Simulation summary

We ran r2SCAN+rVV10 on Zr₅Sn₃Si (P6₃/mcm) and found that its density is 7.35 g/cm³, its energy above competing phases is -50 meV/atom, its cohesive energy is 5.83 eV/atom and its states at Fermi level is 0.51 per eV per atom.
We ran r2SCAN + spin-orbit coupling on Fe₂Co₄GaSi (R3̄m) and found that its spin magnetisation is 1.44 T.
We ran OFR2 on Mo₃CP₂ (R32) and found that its calculated band gap is 0.00 eV.
We ran r2SCAN on YVRh₂Sb₂ (Pmn2₁) and found that its energy above hull is 0.0 meV/atom, its cohesive energy is 4.93 eV/atom, its density is 7.94 g/cm³ and its formation energy with spin-orbit coupling is -0.802 eV/atom.